When MgPt7 [Fm-3m] is calculated with r²SCAN, intrinsic part, bands filled at 300 K, the spin Hall conductivity in r2SCAN with the spin along its own flow is 0 ħ/e S/cm and the spin Hall conductivity in r2SCAN is 2094 ħ/e S/cm.